{"formula": "tetragonal neodymium platinum boride NdPt₃B", "sg": "P4mm", "case": "hole-type charge carriers", "xc": "r²SCAN + spin-orbit coupling", "remark": "The undoped crystal's own electrons and holes change the coefficient by 10 μV/K or more up to 10²¹ per cm³ at 300 K, up to 10²¹ at 600 K and up to 10²¹ at 900 K, and the second set's often at heavier doping and lower temperature too. Those values, of which some even have their sign reversed, hang on the overlap, and on giving electrons and holes the same relaxation time. r2SCAN can close a real gap. In the DFT code and without spin-orbit coupling, HSE06 gives these bands no gap", "S at carrier concentration 1e+18 cm⁻³ and T = 900 K [μV/K]": -4, "S at carrier concentration 1e+19 cm⁻³ and T = 900 K [μV/K]": -4, "S at carrier concentration 1e+20 cm⁻³ and T = 900 K [μV/K]": -3, "S at carrier concentration 1e+21 cm⁻³ and T = 900 K [μV/K]": 3}
{"formula": "trigonal CaLaMg₂Sn₂ intermetallic", "sg": "P3̄m1", "xc": "r²SCAN", "electronic density of states at the Fermi level N(EF) [per eV per atom]": 0.35}
{"formula": "trigonal ordered Ba₀.₅Sr₀.₅MgIn", "sg": "P3̄m1", "xc": "r²SCAN", "spectral width of the hyperbolic regime [eV]": 0.00, "average interband dielectric loss factor ε″ over the 800–2500 nm band": 28}
{"formula": "orthorhombic zirconium silicide ZrSi₂", "sg": "Fddd", "xc": "r²SCAN", "remark": "metallic, and in good metals electrons carry most of the heat", "ratio of bulk modulus to shear modulus": 1.31, "P-wave velocity VP [km/s]": 7.39, "vt [km/s]": 4.54, "mean sound velocity vm [km/s]": 5.01, "Debye temperature [K]": 585, "κL,min [W/m·K]": 1.4, "expt.": "ZrSi2 (Cmcm): Debye temperature 678 K"}
{"formula": "orthorhombic MgAuZn intermetallic", "sg": "Cmcm", "xc": "r²SCAN", "C44 [GPa]": 28.2, "C55 [GPa]": 52.9, "C66 [GPa]": 41.3}
{"formula": "rhombohedral cobalt nickel antimonide Co₃NiSb₁₂", "sg": "R3̄", "xc": "r²SCAN", "C15 [GPa]": -0.1}
{"formula": "orthorhombic Li₃Sc₃Ag₃Al₂Ga", "sg": "Imm2", "case": "under biaxial strain of +0.5% in the (001) plane", "xc": "PET-MAD-S 1.6 (machine-learned potential)", "lowest Γ-point phonon frequency excluding acoustic modes (imaginary reported as negative) [1/cm]": 54.16}
{"formula": "orthorhombic rubidium copper plutonium sulfide RbCuPu₂S₄", "sg": "Cmcm", "xc": "r²SCAN shifted to the HSE06 gap", "static index of refraction (electronic only)": 2.58, "optical dielectric constant": 6.68, "index of refraction n for 589 nm light": 2.80, "double refraction at long wavelengths": 0.189, "double refraction for 589 nm light": 0.602, "E_onset (direct absorption, α = 1/μm) [eV]": 1.54}
{"formula": "orthorhombic scandium platinum phosphide Sc₂PtP", "sg": "Amm2", "xc": "r²SCAN", "ε′(633 nm)": 13, "imaginary part of the dielectric function at 633 nm": 14}
{"formula": "monoclinic K₂Cd(N₃)₄", "sg": "C2/m", "case": "hole-type charge carriers", "xc": "r²SCAN + spin-orbit coupling", "S at carrier concentration 1e+18 cm⁻³ and T = 600 K [μV/K]": 776, "S at carrier concentration 1e+19 cm⁻³ and T = 600 K [μV/K]": 578, "S at carrier concentration 1e+20 cm⁻³ and T = 600 K [μV/K]": 380, "S at carrier concentration 1e+21 cm⁻³ and T = 600 K [μV/K]": 184}
{"formula": "HoMg(110) (Pm3̄m) contact on Ca₃SnO(110) (Pm3̄m)", "xc": "r²SCAN+rVV10 with HSE06 band edges", "remark": "this method failed a lab check: a barrier's change between two metals on one substrate; 4f levels left out", "barrier height ΦBn [eV]": 0.529, "barrier height ΦBp [eV]": -0.288}
{"formula": "orthorhombic calcium zinc oxide Ca₂ZnO₃", "sg": "Immm", "xc": "HSE06", "computed minimum direct energy gap [eV]": 2.717}
{"formula": "HfAu4Cd", "sg": "C2/m", "xc": "MACE-MPA-0 (machine-learned potential)", "lowest Γ-point phonon frequency excluding acoustic modes (imaginary reported as negative) [1/cm]": 64.92}
{"formula": "LuRh3C", "sg": "Pm-3m", "xc": "r²SCAN", "C 2p PDOS per atom integrated over occupied states": 3.1, "EF-referenced center of mass of the occupied C 2p partial DOS [eV]": -6.07}
{"formula": "tetragonal Sn₄AsSe₃", "sg": "I4/mmm", "xc": "r²SCAN+rVV10", "shear modulus [GPa]": 26.7, "modulus of elasticity [GPa]": 69.6, "transverse contraction ratio": 0.31, "density [g/cm³]": 6.32, "modulus of hydrostatic compression [GPa]": 59.5, "elastic anisotropy index Aᵁ": 2.1}
{"formula": "CrRu3", "sg": "Imm2", "xc": "r²SCAN", "Cr 3d PDOS per atom integrated over occupied states": 4.9, "EF-referenced center of mass of the occupied Cr 3d partial DOS [eV]": -2.16, "Ru 4d PDOS per atom integrated over occupied states": 7.2, "EF-referenced center of mass of the occupied Ru 4d partial DOS [eV]": -3.02}